Simulation summary

## tetragonal Hf3Si2 in P4/mbm, #127, (101) facet, slab thickness = 8.0 Å
rev-vdW-DF2 results
workfunction: 3.98 eV